With r2SCAN meta-GGA, we obtain for RuBa3N3 (P63/m) a bulk modulus B of 48 GPa. Calculations on NiS3O9 (Cc) with r2SCAN+U yield a bulk modulus B of 30 GPa. Calculations on Cu3LaB (Pm-3m) with HSE06 hybrid DFT yield a bulk modulus B of 103 GPa. With r2SCAN meta-GGA, we obtain for Mn5Si (C2/m) a bulk modulus B of 114 GPa. With SevenNet-0 (machine-learned potential), we obtain for Co2Rh3Ca2B4 (Fmmm) a bulk modulus B of 156 GPa. Calculations on ZnRu3Nb2 (Cmmm) with r2SCAN meta-GGA yield a bulk modulus B of 238 GPa. With r2SCAN meta-GGA, we obtain for Mn2Y2O7 (Fd-3m) a bulk modulus B of 211 GPa. With r2SCAN meta-GGA, we obtain for TiHfLa3LiO9 (P1) a bulk modulus B of 115 GPa. Calculations on Pt2InBi (P-6m2) with r2SCAN meta-GGA yield a bulk modulus B of 126 GPa. With r2SCAN+rVV10, we obtain for WOF4 (I4) a bulk modulus B of 24 GPa. Calculations on RhFeTi4 (P4/mmm) with r2SCAN meta-GGA yield a bulk modulus B of 130 GPa. Calculations on CuSc3N (Cmcm) with r2SCAN meta-GGA yield a bulk modulus B of 108 GPa. With r2SCAN meta-GGA, we obtain for Zn4NiY (P63/mmc) a bulk modulus B of 106 GPa. As measured, BaTe (Fm-3m) has a bulk modulus of 30.5 GPa (rock-salt). Calculations on rocksalt BaTe (Fm-3m) with r2SCAN+rVV10 yield a bulk modulus B of 32 GPa. With MACE-MPA-0 (machine-learned potential), we obtain for NiIrMo2Ge2 (P-4m2) (remark: doubtful: the cell is unstable against strain in DFT) a bulk modulus B of 207 GPa. Calculations on HgCd3MgSeTe4 (Cm) with DFT (PBEsol) yield a bulk modulus B of 42 GPa. Calculations on CdBaS2 (Pnma) with r2SCAN+rVV10 yield a bulk modulus B of 47 GPa. With r2SCAN meta-GGA, we obtain for Li2VO6P (Pna21) a bulk modulus B of 69 GPa. With r2SCAN meta-GGA, we obtain for LiPt7 (Fm-3m) a bulk modulus B of 242 GPa. With r2SCAN+rVV10, we obtain for C16H12N2O (P1) a bulk modulus B of 10 GPa. With SevenNet-l3i5 (machine-learned potential), we obtain for Ba2SbZnN (P4/mmm) a bulk modulus B of 36 GPa. With r2SCAN meta-GGA, we obtain for BeCdS2 (I-42d) a bulk modulus B of 76 GPa. Calculations on NbTa2Ge6 (C222) with r2SCAN meta-GGA yield a bulk modulus B of 161 GPa. With r2SCAN meta-GGA, we obtain for SnNbHf (I4/mmm) a bulk modulus B of 135 GPa.